{"compound": "C7H7N5O2S", "space_group": "P-1, No. 2", "method": "r2SCAN+rVV10", "convex hull distance ΔE_hull [meV per atom]": 310, "cohesive energy per atom [eV per atom]": 4.77, "mass density [g/cm³]": 1.66}
{"compound": "C15H9NO6", "space_group": "P21/m, No. 11", "method": "r2SCAN+rVV10", "convex hull distance ΔE_hull [meV per atom]": 413, "cohesive energy per atom [eV per atom]": 5.29, "mass density [g/cm³]": 1.55}
{"compound": "vaterite-type GdBO3", "space_group": "C2/c, No. 15", "method": "r2SCAN", "convex hull distance ΔE_hull [meV per atom]": 0.0, "cohesive energy per atom [eV per atom]": 7.06, "mass density [g/cm³]": 6.34}
{"compound": "GdCrTeO6", "space_group": "P-31c, No. 163", "method": "r2SCAN+U", "convex hull distance ΔE_hull [meV per atom]": 0.0, "mass density [g/cm³]": 6.35, "formation enthalpy with spin-orbit coupling [eV per atom]": -2.369}
{"compound": "Cs2RuO4", "space_group": "Pnma, No. 62", "method": "r2SCAN", "convex hull distance ΔE_hull [meV per atom]": 0.0, "cohesive energy per atom [eV per atom]": 4.22, "mass density [g/cm³]": 4.51}
{"compound": "La4Cu6MnS10", "space_group": "P-1, No. 2", "method": "r2SCAN", "convex hull distance ΔE_hull [meV per atom]": 6, "cohesive energy per atom [eV per atom]": 4.85, "mass density [g/cm³]": 5.36}
{"compound": "CsFePaO5", "space_group": "C2/c", "method": "r2SCAN+U", "convex hull distance ΔE_hull [meV per atom]": 162, "mass density [g/cm³]": 5.83, "formation enthalpy with spin-orbit coupling [eV per atom]": -2.509}
{"compound": "NaPuCl6", "space_group": "Fm-3m, No. 225", "method": "r2SCAN+U", "convex hull distance ΔE_hull [meV per atom]": 111, "mass density [g/cm³]": 2.64}
{"compound": "BaAgF4", "space_group": "I4/mcm", "method": "r2SCAN", "convex hull distance ΔE_hull [meV per atom]": 0.0, "cohesive energy per atom [eV per atom]": 4.17, "mass density [g/cm³]": 5.03}
{"compound": "W2O2(PO4)(P2O7)", "space_group": "P-1, No. 2", "method": "r2SCAN+U", "convex hull distance ΔE_hull [meV per atom]": 6, "mass density [g/cm³]": 4.28}
{"compound": "C12H8FeMoN2O4", "space_group": "P21/m, No. 11", "method": "r2SCAN+rVV10", "convex hull distance ΔE_hull [meV per atom]": 173, "cohesive energy per atom [eV per atom]": 5.50, "mass density [g/cm³]": 2.30}
{"compound": "Na3EuF7", "space_group": "Cm, No. 8", "method": "r2SCAN", "convex hull distance ΔE_hull [meV per atom]": 34, "cohesive energy per atom [eV per atom]": 4.10, "mass density [g/cm³]": 3.73}
{"compound": "KAgCrO4", "space_group": "P21/m, No. 11", "method": "r2SCAN", "convex hull distance ΔE_hull [meV per atom]": 41, "cohesive energy per atom [eV per atom]": 4.27, "mass density [g/cm³]": 3.78}
{"compound": "NaLaBe2H8", "space_group": "P-3, No. 147", "method": "r2SCAN", "convex hull distance ΔE_hull [meV per atom]": 1, "cohesive energy per atom [eV per atom]": 2.97, "mass density [g/cm³]": 2.36}
{"compound": "NiGa2O4", "space_group": "R3m, No. 160", "method": "r2SCAN+U", "convex hull distance ΔE_hull [meV per atom]": 65, "mass density [g/cm³]": 6.08}
{"compound": "Tl2US3", "space_group": "P21/m, No. 11", "method": "r2SCAN+rVV10", "convex hull distance ΔE_hull [meV per atom]": 15, "cohesive energy per atom [eV per atom]": 4.46, "mass density [g/cm³]": 7.38, "formation enthalpy with spin-orbit coupling [eV per atom]": -1.091}
{"compound": "LiCaYS3", "space_group": "C2/m", "method": "r2SCAN", "convex hull distance ΔE_hull [meV per atom]": 40, "cohesive energy per atom [eV per atom]": 4.97, "mass density [g/cm³]": 3.03}
{"compound": "EuGa2As2O7", "space_group": "R32", "method": "r2SCAN", "convex hull distance ΔE_hull [meV per atom]": 48, "cohesive energy per atom [eV per atom]": 4.77, "mass density [g/cm³]": 4.76}
{"compound": "C16H13NO3", "space_group": "P21, No. 4", "method": "r2SCAN+rVV10", "convex hull distance ΔE_hull [meV per atom]": 186, "cohesive energy per atom [eV per atom]": 5.25, "mass density [g/cm³]": 1.50}
{"compound": "NaCr2PaO8", "space_group": "I-4m2", "method": "r2SCAN", "convex hull distance ΔE_hull [meV per atom]": 76, "cohesive energy per atom [eV per atom]": 5.60, "mass density [g/cm³]": 5.14, "formation enthalpy with spin-orbit coupling [eV per atom]": -2.517}
{"compound": "NaPuCl5", "space_group": "C2/c, No. 15", "method": "r2SCAN+U", "convex hull distance ΔE_hull [meV per atom]": 15, "mass density [g/cm³]": 3.72}
{"compound": "Ba3Cr2PuO9", "space_group": "P-3m1, No. 164", "method": "r2SCAN+U", "convex hull distance ΔE_hull [meV per atom]": 62, "mass density [g/cm³]": 7.39}
{"compound": "MoO3", "space_group": "Cmcm", "lab value": "MoO3 (rhombic, Pnma): cohesive energy = 5.5367 eV per atom (0 K), density = 4.7 g/cm³", "method": "r2SCAN", "convex hull distance ΔE_hull [meV per atom]": 5, "cohesive energy per atom [eV per atom]": 5.60, "mass density [g/cm³]": 4.18}
{"compound": "RbLi2(NH2)3", "space_group": "Cmcm, No. 63", "method": "r2SCAN+rVV10", "convex hull distance ΔE_hull [meV per atom]": 10, "cohesive energy per atom [eV per atom]": 3.25, "mass density [g/cm³]": 2.04}